Calculated properties

- tetragonal LuCaS<sub>2</sub> [P4/mmm]: PBEsol lowest Γ-point phonon frequency excluding acoustic modes (imaginary reported as negative) 111.4 cm-1, phonon-limited in-plane resistivity ρ<sub>ab</sub> at 300 K 17.76 micro-ohm cm, ρ<sub>ph</sub>(300 K) along c 14.85 micro-ohm cm, electron-phonon interaction constant lambda 0.325, electronic MFP λ<sub>e</sub> (T = 300 K) 10.30 nm
- ZnTiGa2 [P4/mmm]: PBEsol lowest Γ-point phonon frequency excluding acoustic modes (imaginary reported as negative) 152.3 cm-1
- rhombohedral AgCN [R3m]: r2SCAN+D3(BJ) (remark: doubtful: it relaxed to a cell whose proportions differ from the given one's by over 8%) lowest Γ-point phonon frequency excluding acoustic modes (imaginary reported as negative) 122.2 cm-1
- L10 AuCu [P4/mmm], -2.4% uniaxial strain along [001]: N12 lowest Γ-point phonon frequency excluding acoustic modes (imaginary reported as negative) 163.4 cm-1
- NbNi [P4/mmm]: PBEsol lowest Γ-point phonon frequency excluding acoustic modes (imaginary reported as negative) 186.6 cm-1
- monoclinic ZrS<sub>3</sub> [P2<sub>1</sub>/m], -2% [100] uniaxial strain: r2SCAN+D3(BJ) lowest Γ-point phonon frequency excluding acoustic modes (imaginary reported as negative) 82.12 cm-1
- tetragonal Ti<sub>4</sub>C<sub>5</sub> [I4/m]: GFN1-xTB (tight binding) lowest Γ-point phonon frequency excluding acoustic modes (imaginary reported as negative) 215.8 cm-1
- cubic PtMoNbTi [F-43m], using the TiNbMoCo cell parameters: BEEF-vdW lowest Γ-point phonon frequency excluding acoustic modes (imaginary reported as negative) 173.8 cm-1